tetragonal Al2InP2As (space group I-4m2)
functional: r²SCAN
theoretical band gap: 1.86 eV

monoclinic MnMgTe4 (space group P2_1/c)
functional: r2SCAN+rVV10
theoretical band gap: 0.50 eV